Calculated properties

At the r2SCAN+rVV10 level, NpS3 (P21/m) shows a total magnetic moment of 3.0 μB per formula unit.
At the r²SCAN level, Ca2Ga2GeO7 (P2_1) shows a total magnetic moment of 0.00 μB per formula unit.
According to r²SCAN, Y2AlCr2F15 (R-3) (remark: the magnetic order is undecided) has a total magnetic moment of 0.00 μB per formula unit.
At the r2SCAN+rVV10 level, Mg2AlSbN4 (Pc) shows a total magnetic moment of 0.00 μB per formula unit.
According to r2SCAN+rVV10, SiBS4 (P1) has a total magnetic moment of 0.00 μB per formula unit.
According to HSE, Sr2Co3O5 (Immm) (remark: another spin order may be lower) has a total magnetic moment of 7.0 μB per formula unit.
At the r²SCAN level, Pd2Pb13Bi2 (I4/mmm) shows a total magnetic moment of 0.00 μB per formula unit.
According to rev-vdW-DF2, Na6PdGe2S8 (P-1) has a total magnetic moment of 0.00 μB per formula unit.